First-principles data

Q: What does r²SCAN+rVV10 give for InN(0001)A (P63mc) with a Bi2Te2S(0001) (R-3m) overlayer?
A: The ideal work of separation is 0.832 J/m2, the shortest nearest-neighbour distance across the interface is 2.05 angstrom and the interfacial dipole shift is 0.293 eV.

Q: What does r²SCAN + SOC give for tetragonal Sc3FeAu2 (P4/mmm)?
A: The orbital moment of Fe for c-axis magnetisation is 0.054 μB.